Q: What does HISS give for L12 FePd3 (remark: doubtful: the run may have ended in a false, metastable or unconverged electronic or spin state)?
A: The unit cell volume is 57.84 Å³, the number of atoms in the cell is 4 and the volume per atom is 14.46 Å³.

Task: estimate the DFT (r2SCAN) result for monoclinic CaMgPb2P4 (space group C2).
Answer: unit cell volume (16 atoms) 458.6 Å³ and volume per atom 28.66 Å³

Q: What does DFT (r2SCAN) give for hexagonal Hf6VBi2 (space group P-62m)?
A: The unit cell volume is 198.5 Å³ and the number of formula units Z is 1.

Task: estimate the MACE-MPA-0 (machine-learned potential) result for In4AsP3 (space group P-43m).
Answer: unit cell volume 218.9 Å³ and number of atoms in the cell 8

Q: What does MACE-MPA-0+D3(BJ) (machine-learned potential) give for orthorhombic Cd4HgSeTe4 (space group Imm2)?
A: The unit cell volume is 678.0 Å³ and the number of formula units Z is 2.

Task: estimate the DFT (r2SCAN) result for rhombohedral LaAuO2 (space group R-3m).
Answer: unit cell volume (hexagonal axes) 232.6 Å³ and number of atoms in the cell 12

Q: What does PET-MAD-S 1.6 (machine-learned potential) give for monoclinic RuRhAl2 (space group Pm)?
A: The unit cell volume is 159.1 Å³ and the number of formula units Z is 3.

Task: estimate the r2SCAN+U result for Ba2Ca2Cu3HgO8 (space group P4/mmm).
Answer: unit cell volume (16 atoms) 238.6 Å³

Task: estimate the r2SCAN+U result for orthorhombic Sr2Pb2CuFeO6 (space group Pnc2).
Answer: unit cell volume (Z = 2) 372.7 Å³ and volume per atom 15.53 Å³

Q: What does DFT-PBEsol give for orthorhombic CuInSnO4 (space group Imma)?
A: The unit cell volume (Z = 4) is 354.5 Å³.

Task: estimate the DFT (r2SCAN) result for tetragonal NiPt9Ga2 (space group P4/mmm).
Answer: unit cell volume (Z = 1) 177.0 Å³

Task: estimate the PET-OMAD-S (machine-learned potential) result for monoclinic NaHTe (space group C2).
Answer: unit cell volume 356.7 Å³ and number of atoms in the cell 12

Task: estimate the r2SCAN+rVV10 result for orthorhombic Ca4SbBr5 (space group Immm).
Answer: unit cell volume 621.8 Å³, number of atoms in the cell 20 and volume per atom 31.09 Å³

Q: What does PBE+U give for SrInNiO4 (space group Pnma)?
A: The unit cell volume (Z = 4) is 458.4 Å³.

Q: What does DFT-PBEsol give for TaRu2P2 (space group P-3m1)?
A: The unit cell volume is 73.11 Å³ and the number of atoms in the cell is 5.

Q: What does DFT-PBEsol give for triclinic CaLa3Pt2Si2 (space group P1)?
A: The unit cell volume is 392.4 Å³ and the number of atoms in the cell is 16.

Q: What does optB88-vdW give for monoclinic TiSnSe2Te2 (space group Pm)?
A: The unit cell volume is 174.9 Å³, the number of formula units Z is 1 and the volume per atom is 29.14 Å³.

Q: What does DFT-PBEsol give for orthorhombic Ti2N2O (space group Cmc21)?
A: The unit cell volume (20 atoms) is 324.8 Å³ and the volume per atom is 16.24 Å³.

Q: What does DFT-PBEsol give for Nb3Ru6Mn2Fe (space group Immm)?
A: The unit cell volume (Z = 2) is 342.3 Å³.

Task: estimate the hybrid DFT (HSE06) result for BiFeO3 (space group Pm) (remark: not the ground state).
Answer: unit cell volume (Z = 1) 69.02 Å³

Q: What does DFT-PBE give for rhombohedral ScTi4Fe5Sn5 (space group R3m)?
A: The unit cell volume (hexagonal axes, 45 atoms) is 844.6 Å³ and the volume per atom is 18.77 Å³.

Q: What does DFT-PBEsol give for MnPt2Ga (space group Fm-3m)?
A: The unit cell volume (Z = 4) is 231.0 Å³.

Q: What does DFT-PBEsol give for CaHf5TiTaCo7Sb8 (space group R3m)?
A: The unit cell volume (hexagonal axes) is 1290 Å³, the number of formula units Z is 3 and the volume per atom is 18.70 Å³.

Task: estimate the DFT-PBE result for tetragonal ordered Ga0.5Al0.5P (space group P-4m2).
Answer: unit cell volume (8 atoms) 168.9 Å³

Task: estimate the PET-MAD-S 1.6 (machine-learned potential) result for hexagonal SnBiF (space group P-6m2).
Answer: unit cell volume (Z = 1) 65.34 Å³

Task: estimate the r2SCAN+rVV10 result for cubic MgRh2In (space group Fm-3m).
Answer: unit cell volume (Z = 4) 246.5 Å³

Q: What does DFT (r2SCAN) give for Li3Al2Ta3O12 (space group R3)?
A: The unit cell volume (hexagonal axes) is 596.4 Å³, the number of atoms in the cell is 60 and the volume per atom is 9.940 Å³.

Q: What does DFT (r2SCAN) give for AgNb14O36 (space group Immm)?
A: The unit cell volume is 1440 Å³ and the number of formula units Z is 2.

Task: estimate the DFT-PBEsol result for La4IrZn3 (space group P4/mmm).
Answer: unit cell volume 194.2 Å³ and number of formula units Z 1

Task: estimate the DFT (r2SCAN) result for monoclinic barium bismuthate (space group C2/m).
Answer: unit cell volume (Z = 4) 332.3 Å³ and volume per atom 16.62 Å³

Task: estimate the BLYP result for cubic aluminium vanadate (space group F-43m).
Answer: unit cell volume 526.5 Å³, number of atoms in the cell 24 and volume per atom 21.94 Å³

Task: estimate the r2SCAN+rVV10 result for monoclinic SrCuInSe3 (space group P21/m).
Answer: unit cell volume (Z = 2) 290.3 Å³